DFT (r2SCAN) gives La6Al7 (R-3m) a per-atom electron population of the occupied La(5d) states of 2.4, an occupied La 5d band centre relative to EF of -1.55 eV, a per-atom electron population of the occupied La(4f) states of 0.1, an occupied La 4f band centre relative to EF of -1.03 eV, a per-atom electron population of the occupied Al(3p) states of 2.0 and an occupied Al 3p band centre relative to EF of -2.50 eV.

DFT (r2SCAN) predicts that β-Ga2O3 (C2/m) has a per-atom electron population of the occupied Ga(4s) states of 0.5, a centroid of the occupied Ga 4s PDOS (E_VBM = 0) of -5.64 eV, a per-atom electron population of the occupied Ga(4p) states of 0.7, a centroid of the occupied Ga 4p PDOS (E_VBM = 0) of -3.41 eV, a per-atom electron population of the occupied O(2p) states of 4.9 and a centroid of the occupied O 2p PDOS (E_VBM = 0) of -2.41 eV.

DFT (r2SCAN) gives ScPdPtGa (F-43m) a per-atom electron population of the occupied Ga(4s) states of 1.2, an occupied Ga 4s band centre relative to EF of -7.14 eV, a per-atom electron population of the occupied Ga(4p) states of 2.4 and an occupied Ga 4p band centre relative to EF of -3.61 eV.

r2SCAN+U predicts that BaNiO2 (Cmcm) has a per-atom electron population of the occupied Ba(5p) states of 5.9, a centroid of the occupied Ba 5p PDOS (E_VBM = 0) of -12.19 eV, a per-atom electron population of the occupied Ni(3d) states of 8.4, a centroid of the occupied Ni 3d PDOS (E_VBM = 0) of -2.46 eV, a per-atom electron population of the occupied O(2p) states of 5.1 and a centroid of the occupied O 2p PDOS (E_VBM = 0) of -3.46 eV.

r2SCAN+rVV10 predicts that Cs3CaPb2Cl9 (P-3m1) has a per-atom electron population of the occupied Cs(5p) states of 6.0, a centroid of the occupied Cs 5p PDOS (E_VBM = 0) of -7.36 eV, a per-atom electron population of the occupied Pb(6s) states of 2.0, a centroid of the occupied Pb 6s PDOS (E_VBM = 0) of -6.02 eV, a per-atom electron population of the occupied Pb(6p) states of 1.3 and a per-atom electron population of the occupied Cl(3p) states of 5.7.

r2SCAN+U+rVV10 gives C10H28Co2N2O18 (P-1) a per-atom electron population of the occupied N(2p) states of 2.3, a centroid of the occupied N 2p PDOS (E_VBM = 0) of -7.32 eV, a per-atom electron population of the occupied H(1s) states of 0.5, a centroid of the occupied H 1s PDOS (E_VBM = 0) of -6.61 eV, a per-atom electron population of the occupied Co(3d) states of 7.2 and a centroid of the occupied Co 3d PDOS (E_VBM = 0) of -1.99 eV.

DFT (r2SCAN) gives SmZn (Pm-3m) a per-atom electron population of the occupied Sm(5d) states of 2.7, an occupied Sm 5d band centre relative to EF of -1.66 eV, a per-atom electron population of the occupied Zn(3d) states of 9.9 and an occupied Zn 3d band centre relative to EF of -7.23 eV.

DFT (r2SCAN) predicts that Sc2W4Ge3C3 (C2/c) has a per-atom electron population of the occupied Sc(3d) states of 2.0, an occupied Sc 3d band centre relative to EF of -3.08 eV, a per-atom electron population of the occupied W(5d) states of 4.9, an occupied W 5d band centre relative to EF of -3.82 eV, a per-atom electron population of the occupied Ge(4s) states of 1.4 and an occupied Ge 4s band centre relative to EF of -9.19 eV.

DFT (r2SCAN) gives Fe2Rh3 (P-3m1) a per-atom electron population of the occupied Fe(3d) states of 6.5, an occupied Fe 3d band centre relative to EF of -3.56 eV, a per-atom electron population of the occupied Rh(4d) states of 8.3 and an occupied Rh 4d band centre relative to EF of -2.86 eV.

DFT (r2SCAN) predicts that Sc2Rh (Fddd) has a per-atom electron population of the occupied Sc(3d) states of 1.8, an occupied Sc 3d band centre relative to EF of -1.75 eV, a per-atom electron population of the occupied Rh(4d) states of 8.4 and an occupied Rh 4d band centre relative to EF of -2.87 eV.

DFT (r2SCAN) predicts that TiPtCuAu (I-4m2) has a per-atom electron population of the occupied Ti(3d) states of 2.9, an occupied Ti 3d band centre relative to EF of -2.78 eV, a per-atom electron population of the occupied Pt(5d) states of 9.0, an occupied Pt 5d band centre relative to EF of -4.20 eV, a per-atom electron population of the occupied Cu(3d) states of 9.7 and an occupied Cu 3d band centre relative to EF of -3.22 eV.

r2SCAN+rVV10 gives ZnS2O6F2 (P-3) a per-atom electron population of the occupied F(2p) states of 5.4 and a centroid of the occupied F 2p PDOS (E_VBM = 0) of -4.86 eV.